DFT results

[MACE-MPA-0 (machine-learned potential)] MnCoPd2Ge8 in I4mm (remark: not the ground state): unit cell volume (24 atoms) = 405.2 Å³, volume per atom = 16.88 Å³
[GGA-PBEsol] MnN in Fm-3m (remark: not the ground state): volume of the conventional unit cell (Z = 4) = 66.04 Å³, volume per atom = 8.255 Å³
[PBE+U] K2V2Al2O7 in Cm: volume of the unit cell (Z = 2) = 490.6 Å³
[DFT-LDA] Fe4CoPd2Ni in R3m: conventional cell volume (hexagonal axes) = 283.9 Å³, number of atoms in the cell = 24